Computed values

| formula | symmetry | method | electronic contribution to the dielectric constant | n | birefringence δ | below-gap reflectance | electronic polarisability [Å³ per formula unit] |
|---|---|---|---|---|---|---|---|
| Ca2(BO3)Cl | P21/c | HSE06 | 2.81 | 1.68 | 0.055 | 0.064 | 9.35 |